Computed values

hybrid DFT (HSE06) run on Sr9Sn3O2 [#164], Ge_{Sn} (site 2 of 2), 1/6 substitution (remark: doubtful: it includes the strain energy of another functional's geometry) finished: substitution energy E_sub = 0.72 eV
DFT (r2SCAN) run on CuInGe2O6 [R3], Pb substituting for Cu, 1 in 4 finished: substitution energy E_sub = 0.69 eV
DFT (PBEsol) run on Co2AlSi2 [#164], As_{Co}, 1/12 substitution finished: substitution energy E_sub = 3.87 eV
optB88-vdW run on delta-Al3Ni2 [P-3m1], Pd substituting for Al (6-fold site), 1 in 18 (remark: doubtful: it includes the strain energy of another functional's geometry) finished: substitution energy E_sub = 1.41 eV
DFT (PBEsol) run on skutterudite IrAs3, P_{As}, 1/24 substitution finished: substitution energy E_sub = -0.26 eV
hybrid DFT (HSE06) run on A15 Mo3Al [#223], As_{Mo}, 1/24 substitution finished: substitution energy E_sub = 1.83 eV
rev-vdW-DF2 run on Pd2BiTe3 [P-3m1], Mo substituting for Bi, 1 in 6 (remark: doubtful: it includes the strain energy of another functional's geometry) finished: substitution energy E_sub = 3.36 eV
optB88-vdW run on Ta4WTe10 [#8], Br_{Te} (site 5 of 10), 1/30 substitution (remark: doubtful: it includes the strain energy of another functional's geometry) finished: substitution energy E_sub = -1.03 eV
DFT (r2SCAN) run on Co3Si [#194], vanadium-for-Si substitution, 1/6 substitution finished: substitution energy E_sub = 0.64 eV
vdW-DF2 run on Mg5GaSn [#123], Hg_{Ga}, 1/8 substitution (remark: doubtful: it includes the strain energy of another functional's geometry) finished: substitution energy E_sub = 0.24 eV
DFT (PBEsol) run on BaZnGe3 [#107], Al_{Zn}, 1/5 substitution finished: substitution energy E_sub = 0.06 eV
DFT (r2SCAN) run on Ta2Si [#140], Pb_{Si}, 1/8 substitution finished: substitution energy E_sub = 4.70 eV